First-principles data

With PBEsol+DMFT, we obtain for CoNiCu (space group P3m1) (under 4 GPa) a coefficient of the T-linear term in the electronic heat capacity of 47.19 mJ/(mol K²).

Calculations on NiAg (space group Pmma) with PBEsol+DMFT yield a coefficient of the T-linear term in the electronic heat capacity of 18.872 mJ/(mol K²).

With PBEsol+DMFT, we obtain for Hf2CrMn3 (space group R-3m) a coefficient of the T-linear term in the electronic heat capacity of 53.718 mJ/(mol K²).

With PBEsol+DMFT, we obtain for Sc4FeZn3 (space group P4/mmm) a coefficient of the T-linear term in the electronic heat capacity of 14.160 mJ/(mol K²).